With r2SCAN+rVV10, we obtain for orthorhombic Ir2AsO5 (Immm) a volume of the unit cell of 164.5 Å³ and a number of formula units Z of 2. Calculations on monoclinic CsFe2F5 (C2/c) with PBE+U yield a volume of the unit cell of 561.0 Å³, a number of atoms in the cell of 32 and a volume per atom of 17.53 Å³. With DFT-HSE06, we obtain for hexagonal VRuNi (P-6m2) a volume of the unit cell of 36.75 Å³ and a number of formula units Z of 1. With rev-vdW-DF2, we obtain for RbTl4Br5 (P4/mmm) a volume of the unit cell of 638.4 Å³, a number of formula units Z of 2 and a volume per atom of 31.92 Å³. With DFT-PBEsol, we obtain for hexagonal Sc3Ga4Ge2 (P-62m) a volume of the unit cell of 157.1 Å³ and a number of atoms in the cell of 9. With DFT-r2SCAN, we obtain for cubic Ca2AlTaO6 (Fm-3m) a volume of the unit cell of 452.4 Å³ and a number of formula units Z of 4. Calculations on Mo3ReS4Te4 (Pm) with rev-vdW-DF2 yield a volume of the unit cell of 255.5 Å³ and a number of atoms in the cell of 12. With rev-vdW-DF2, we obtain for rhombohedral SbTe5 (R-3m) a volume of the unit cell (hexagonal axes) of 576.4 Å³ and a number of formula units Z of 3. Calculations on rhombohedral BaHf(BO3)2 (R-3c) with DFT-r2SCAN yield a volume of the unit cell (hexagonal axes) of 781.2 Å³ and a number of atoms in the cell of 60. Calculations on WO2 (R3m) with PBE+D3(BJ) yield a volume of the unit cell (hexagonal axes, 9 atoms) of 104.1 Å³. Calculations on orthorhombic SiNH (Iba2) with DFT-r2SCAN yield a volume of the unit cell (Z = 8) of 309.4 Å³. Calculations on rhombohedral Cs3Ti12N16 (R-3m) with DFT-r2SCAN yield a volume of the unit cell (hexagonal axes) of 1165 Å³ and a number of atoms in the cell of 93. With DFT-r2SCAN, we obtain for rhombohedral Ir3Te4 (R-3m) a volume of the unit cell (hexagonal axes) of 501.3 Å³ and a number of formula units Z of 3. Calculations on WMoS2Te2 (P-6m2) with DFT (LDA) yield a volume of the unit cell of 122.3 Å³, a number of atoms in the cell of 6 and a volume per atom of 20.38 Å³. With r2SCAN+SOC, we obtain for orthorhombic LiCu3AgZn4 (Imm2) a volume of the unit cell of 238.3 Å³, a number of atoms in the cell of 18 and a volume per atom of 13.24 Å³. Calculations on rhombohedral As2S2Se (R-3m) with HSE06+D3(BJ) yield a volume of the unit cell (hexagonal axes, Z = 3) of 299.2 Å³.